First-principles data

Mg6Cu16Si7-type Hf6Ni16Ge7 | r2SCAN meta-GGA | cell volume (116 atoms) 1522 Å³